With r2SCAN+rVV10, we obtain for C7H5NO5 [P-1] an elastic constant C24 of 14.0 GPa, an elastic constant C25 of -5.9 GPa, an elastic constant C26 of -13.2 GPa, an elastic constant C34 of 14.4 GPa, an elastic constant C35 of 5.6 GPa and an elastic constant C36 of -1.0 GPa.

With r2SCAN+rVV10, we obtain for KCu2NbSe4 [Ama2] an elastic constant C44 of 10.0 GPa, an elastic constant C55 of 10.1 GPa and an elastic constant C66 of 7.3 GPa.

Calculations on Ti3N [P6322] with r²SCAN yield an elastic constant C11 of 266 GPa, an elastic constant C12 of 137 GPa, an elastic constant C13 of 95.8 GPa, an elastic constant C33 of 331 GPa and an elastic constant C44 of 74.2 GPa.

With r²SCAN, we obtain for ZrTiMo [Imma] an elastic constant C44 of 44.9 GPa, an elastic constant C55 of 16.8 GPa and an elastic constant C66 of 34.9 GPa.

With r2SCAN+rVV10, we obtain for La2Y3ScTe6 [C2/m] an elastic constant C11 of 143 GPa, an elastic constant C12 of 23.6 GPa, an elastic constant C13 of 30.1 GPa, an elastic constant C22 of 97.0 GPa, an elastic constant C23 of 74.4 GPa and an elastic constant C33 of 92.3 GPa.

Calculations on In3GaSb4 [I-42m] with r2SCAN+rVV10 yield an elastic constant C11 of 70.6 GPa, an elastic constant C12 of 36.8 GPa, an elastic constant C13 of 37.1 GPa, an elastic constant C33 of 70.2 GPa, an elastic constant C44 of 32.5 GPa and an elastic constant C66 of 32.5 GPa.

Calculations on ZrRh2Ir [P4/mmm] with r²SCAN yield an elastic constant C11 of 372 GPa, an elastic constant C12 of 203 GPa, an elastic constant C13 of 178 GPa, an elastic constant C33 of 383 GPa, an elastic constant C44 of 169 GPa and an elastic constant C66 of 177 GPa.

Calculations on SrMgF4 [P21/c] with r²SCAN (remark: elastically unstable) yield an elastic constant C11 of 101 GPa, an elastic constant C12 of 40.0 GPa, an elastic constant C13 of 44.9 GPa, an elastic constant C22 of 128 GPa, an elastic constant C23 of 70.8 GPa and an elastic constant C33 of 138 GPa.

With r²SCAN, we obtain for CuGe12Si16P3 [P1] an elastic constant C45 of 11.6 GPa, an elastic constant C46 of -5.3 GPa and an elastic constant C56 of -1.7 GPa.

With r²SCAN, we obtain for Sr2LaZn6 [P6/mmm] an elastic constant C11 of 78.3 GPa, an elastic constant C12 of 42.6 GPa, an elastic constant C13 of 32.8 GPa, an elastic constant C33 of 51.0 GPa and an elastic constant C44 of 16.6 GPa.

With r2SCAN+rVV10, we obtain for Sr2NiIrGe2 [Ibam] an elastic constant C44 of 21.1 GPa, an elastic constant C55 of 46.6 GPa and an elastic constant C66 of 22.6 GPa.

With r²SCAN, we obtain for Mn2SnS4 [Cmmm] an elastic constant C44 of 42.4 GPa, an elastic constant C55 of 30.7 GPa and an elastic constant C66 of 39.0 GPa.

With r²SCAN, we obtain for Sc2ZrCu9 [R-3m] an elastic constant C11 of 197 GPa, an elastic constant C12 of 106 GPa, an elastic constant C13 of 97.1 GPa, an elastic constant C33 of 210 GPa, an elastic constant C44 of 43.2 GPa and an elastic constant C14 of 5.8 GPa.

Calculations on Sn2SeS3 [P-1] with r2SCAN+rVV10 yield an elastic constant C45 of 9.9 GPa, an elastic constant C46 of -2.6 GPa and an elastic constant C56 of -1.1 GPa.

Calculations on layered LiFe(SO4)(OH) with r2SCAN+U yield an elastic constant C46 of 4.0 GPa.

With r²SCAN, we obtain for CaPd5As2 [Immm] an elastic constant C11 of 143 GPa, an elastic constant C12 of 86.4 GPa, an elastic constant C13 of 93.9 GPa, an elastic constant C22 of 236 GPa, an elastic constant C23 of 104 GPa and an elastic constant C33 of 158 GPa.

Calculations on Sr2CuF8 [P-1] with r²SCAN yield an elastic constant C45 of -6.8 GPa, an elastic constant C46 of -0.2 GPa and an elastic constant C56 of -1.4 GPa.

With r²SCAN, we obtain for MgAg7Zn4 [P-1] an elastic constant C45 of 0.9 GPa, an elastic constant C46 of -18.1 GPa and an elastic constant C56 of 1.6 GPa.

Calculations on Eu2Zn2As3 [C2/m] with r²SCAN yield an elastic constant C46 of -3.1 GPa.

Calculations on V2RhIr5 [Amm2] with r²SCAN yield an elastic constant C44 of 212 GPa, an elastic constant C55 of 154 GPa and an elastic constant C66 of 159 GPa.

Calculations on RbAl3P6O20 [C2221] with r²SCAN yield an elastic constant C44 of 33.4 GPa, an elastic constant C55 of 42.7 GPa and an elastic constant C66 of 38.0 GPa.

With r²SCAN, we obtain for BaYPd8B2 [P6/mmm] an elastic constant C11 of 212 GPa, an elastic constant C12 of 104 GPa, an elastic constant C13 of 77.6 GPa, an elastic constant C33 of 226 GPa and an elastic constant C44 of 41.8 GPa.

With r2SCAN+U, we obtain for pseudobrookite Fe2TiO5 an elastic constant C11 of 312 GPa, an elastic constant C12 of 153 GPa, an elastic constant C13 of 149 GPa, an elastic constant C22 of 292 GPa, an elastic constant C23 of 105 GPa and an elastic constant C33 of 292 GPa.

Calculations on Sc2Ir5InB2 [P4/mbm] with r²SCAN yield an elastic constant C11 of 352 GPa, an elastic constant C12 of 165 GPa, an elastic constant C13 of 178 GPa, an elastic constant C33 of 349 GPa, an elastic constant C44 of 124 GPa and an elastic constant C66 of 112 GPa.

Calculations on Sr2ZnRhO6 [I4/m] with r²SCAN yield an elastic constant C16 of -0.3 GPa.

With r²SCAN, we obtain for CaAl4O7 [C2/c] an elastic constant C46 of 10.9 GPa.

With r²SCAN, we obtain for LaScNi2Ga2 [P-3m1] an elastic constant C11 of 164 GPa, an elastic constant C12 of 91.5 GPa, an elastic constant C13 of 58.0 GPa, an elastic constant C33 of 120 GPa, an elastic constant C44 of 5.7 GPa and an elastic constant C14 of 5.0 GPa.

With r²SCAN, we obtain for Zr3NiIr2GaAl2 [Amm2] an elastic constant C11 of 197 GPa, an elastic constant C12 of 150 GPa, an elastic constant C13 of 151 GPa, an elastic constant C22 of 256 GPa, an elastic constant C23 of 100 GPa and an elastic constant C33 of 255 GPa.

With r²SCAN, we obtain for high-pressure orthorhombic FeP4 an elastic constant C44 of 83.1 GPa, an elastic constant C55 of 116 GPa and an elastic constant C66 of 185 GPa.

With r²SCAN, we obtain for Ni2Si [Pmmn] an elastic constant C11 of 220 GPa, an elastic constant C12 of 156 GPa, an elastic constant C13 of 181 GPa, an elastic constant C22 of 386 GPa, an elastic constant C23 of 164 GPa and an elastic constant C33 of 402 GPa.

With r²SCAN, we obtain for Y6Ge3SeS2 [C2/m] an elastic constant C44 of 65.1 GPa, an elastic constant C55 of 42.4 GPa, an elastic constant C66 of 40.1 GPa, an elastic constant C15 of 10.4 GPa, an elastic constant C25 of -3.7 GPa and an elastic constant C35 of -8.0 GPa.

With r2SCAN+rVV10, we obtain for IrPSeS3 [C2/m] an elastic constant C44 of 15.5 GPa, an elastic constant C55 of 3.0 GPa, an elastic constant C66 of 66.3 GPa, an elastic constant C15 of -1.3 GPa, an elastic constant C25 of 1.5 GPa and an elastic constant C35 of 0.3 GPa.